- Ba2OTe (space group P4/nmm), (001) surface plane: r²SCAN surface ionisation energy 4.09 eV
- RbYTe2 (space group P63/mmc), (10-10) surface plane: r²SCAN surface ionisation energy 4.34 eV